DFT results

Task: estimate the r²SCAN result for Cu4MgO3 (P-1, no. 2).
Answer: volume per atom 11.8 Å^3/atom

Task: estimate the r2SCAN+rVV10 result for Ba2GaGeTe5 (Cmc21, no. 36).
Answer: volume per atom 34.0 Å^3/atom

Task: estimate the r²SCAN result for Y2RhSn4 (Amm2, no. 38).
Answer: volume per atom 24.7 Å^3/atom

Task: estimate the r²SCAN result for Pd7BiP2 (I4/mmm, no. 139).
Answer: volume per atom 16.1 Å^3/atom